melt-quenched amorphous Ge46In6Se48 was studied in r2SCAN+rVV10 (remark: a learned potential made the glass; this method failed its lab check; its conductivities tend to be low), where its Allen-Feldman thermal conductivity (100 K) equals 0.190 W/(m K), its Allen-Feldman thermal conductivity (150 K) equals 0.205 W/(m K), its Allen-Feldman thermal conductivity (200 K) equals 0.211 W/(m K), its Allen-Feldman thermal conductivity (250 K) equals 0.214 W/(m K), its Allen-Feldman thermal conductivity (400 K) equals 0.218 W/(m K) and its Allen-Feldman thermal conductivity (500 K) equals 0.219 W/(m K).
Within MS2, Mg4RbSb3 (P4/mmm) is found to have a calculated band gap of 1.0 eV.
Within r²SCAN, C2GeS3Y6 (C2/m) is found to have an elastic constant (C46) of -5.5 GPa.
Ca2Cl2CuO2 (I4/mmm) (at 300 kelvin) was studied in r²SCAN, where its cubic forces at classical thermal displacements percent of harmonic equals 17, its four phonon percent of heat carrying phonons scattering equals 12 and its tunnelling percent of conductivity equals 13.
Ca2IrP4Rh3 (P-4m2) was studied in r²SCAN, where its states at the Fermi level per eV per atom of its element (Ca 3d) equals 0.24, its states at the Fermi level per eV per atom of its element (Rh 4d) equals 0.32, its states at the Fermi level per eV per atom of its element (Ir 5d) equals 0.48 and its states at the Fermi level per eV per atom of its element (P 3p) equals 0.27.
Within r2SCAN + spin-orbit coupling, electrons in C6H16N2O10Te2V2 (P-1) is found to have a Seebeck coefficient at 600 K (doping 1e+18 per cm³) of -727 μV/K, a Seebeck coefficient at 600 K (doping 1e+19 per cm³) of -529 μV/K, a Seebeck coefficient at 600 K (doping 1e+20 per cm³) of -330 μV/K and a Seebeck coefficient at 600 K (doping 1e+21 per cm³) of -123 μV/K.
Within r²SCAN, Ca3In9Zn2 (Immm) is found to have a mean Bader basin volume (Ca) of 15.8 Å³, a mean Bader basin volume (Zn) of 20.6 Å³ and a mean Bader basin volume (In) of 28.9 Å³.
Within r²SCAN, rock-salt ZnO (Fm-3m) is found to have an electronic permittivity by r2SCAN of 4.76. As measured, ZnO (wurtzite, P63mc) has an electronic permittivity of 3.75.
beta-BaCu4S3 was studied in r2SCAN + spin-orbit coupling (remark: The undoped crystal's own electrons and holes change the coefficient by 10 μV/K or more up to 10¹⁸ per cm³ at 300 K, up to 10¹⁹ at 600 K and up to 10²⁰ at 900 K, and the second set's often at heavier doping and lower temperature too. Those values, of which some even have their sign reversed, hang on the gap, and on giving electrons and holes the same relaxation time. r2SCAN usually makes a gap too narrow. HSE06 gives these bands a gap of 0.88 eV), where its undoped conductivity over relaxation time (c, 600 K) equals 0.61 ×10¹⁸ per Ω m s and its undoped conductivity over relaxation time (c, 900 K) equals 2.0 ×10¹⁸ per Ω m s.
Within r²SCAN, Sb2SnZn (P-4m2) is found to have a density of 5.628 g/cm³, a mean distance to the nearest neighbour of 2.691 Å, a lattice constant a of 4.486 Å, a lattice constant c of 6.271 Å and a mean distance from the Sb site to its 4 nearest neighbours of 2.740 Å. Experiment gives Sb2SnZn (phase not stated) a density of 5.67 g/cm³ (298 K, X-ray).
BaGeP (Pmma) was studied in r2SCAN+rVV10, where its unscreened plasma energy of free electrons equals 3.67 eV, its least unscreened plasma energy over polarisations equals 2.49 eV, its lowest plasmon equals 11.57 eV, its sunlight absorbed by an opaque piece equals 60 %, its daylight through a 10 nm film equals 48 % and its width of hyperbolic range equals 0.00 eV.
Within HSE06 + spin-orbit coupling, S3Sn2 (P2_1/m) is found to have a undoped conductivity over relaxation time (600 K) of 0.00072 ×10¹⁸ per Ω m s and a undoped conductivity over relaxation time (900 K) of 0.030 ×10¹⁸ per Ω m s.
GeMoNi (Imma) was studied in HSE06, where its density of states within about 0.2 eV of the Fermi level equals 0.350 states/eV per atom.
Ga2MgSe3Te (P1) (P1 configuration, 42% heteroatomic pairs) was studied in PBEsol, where its volume equals 27 Å³ per atom.
Within r²SCAN, La4RuRh2 (C2/m) is found to have a mean Bader charge (La) of 1.13 e, a mean Bader charge (Ru) of -1.52 e and a mean Bader charge (Rh) of -1.49 e.
Cl on S's site in SrCuSF (P4/nmm) was studied in r2SCAN with HSE06 band edges, where its zero phonon line (hole capture at charge -1) equals 1.87 eV, its relaxation energy (hole capture at charge -1) equals 0.70 eV, its mean phonon energy (hole capture at charge -1) equals 24 meV, its lower bound on the Huang Rhys factor (hole capture at charge -1) equals 28.6, its classical barrier to nonradiative capture (hole capture at charge -1) equals 0.50 eV and its emission peak if radiative (hole capture at charge -1) equals 1.18 eV.